## Cu8Al15SbO32 in C2/m
r2SCAN+U results
magnetic moment: 0.00 Bohr magnetons per atom

## Ti₂Nb₂N₃ in C2/m
DFT-r2SCAN results
electrical resistivity at 300 K: 49.7 micro-ohm cm

## BaNb₂F₁₂ in P1
DFT-r2SCAN results
powder SHG coefficient: 0.28 pm/V
maximum SHG coefficient d for parallel pump and harmonic polarizations: 0.52 pm/V
Miller coefficient: 0.163 pm/V

## AgTeO₂(NO₃) in Pbcn
DFT-r2SCAN results
remark: without LO-TO splitting
top zone-centre optical mode: 1413 cm-1